Calculated properties

formula  space group  method  result
CaMo(PO4)2  C2/m  r2SCAN+U  hole mass (at 3° from the normal to the bc plane) 5.2 m_e; hole mass (along b) 5.4 m_e; hole mass (at 3° from c) 15 m_e
UBr2F  R3m  r2SCAN+rVV10  hole mass (in the ab plane) 21 m_e
Ce2PuO4Se  P4/mmm  r2SCAN+U  hole mass (in the ab plane) 13 m_e; hole mass (along c) 3.2 m_e
YFeSbO6  P312  r2SCAN+U  hole mass (in the ab plane) 2.8 m_e; hole mass (along c) 3.5 m_e
SnGeTe2  Pm  r2SCAN+rVV10  hole mass (at 17° from a) 0.057 m_e; hole mass (at 17° from the normal to the ab plane) 0.13 m_e; hole mass (along b) 0.21 m_e
AgFeF5  C2/c  r2SCAN+U  hole mass (at 3° from [101]) 1.8 m_e; hole mass (along b) 2.4 m_e; hole mass (at 13° from [10−1]) 10 m_e
BiMgInCl6  P-31c  r2SCAN+rVV10  hole mass (in the ab plane) 1.6 m_e; hole mass (along c) 0.71 m_e
TaN  I41md  r2SCAN meta-GGA  hole mass (in the ab plane) 0.18 m_e; hole mass (along c) 0.34 m_e
AcAmZr2O7  Imma  r2SCAN meta-GGA  hole mass (along b) 2.2 m_e; hole mass (along a) 45 m_e
BiCrPaO6  P-31c  r2SCAN meta-GGA  hole mass (in the ab plane) 7.0 m_e; hole mass (along c) 8.2 m_e
K2CoBr2F2  C2/m  r2SCAN+U  hole mass (along c) 2.2 m_e; hole mass (along b) 5.2 m_e
CrSeBr  Pmmn  r2SCAN+rVV10  hole mass (along b) 0.079 m_e; hole mass (along a) 3.2 m_e; hole mass (along c) 4.8 m_e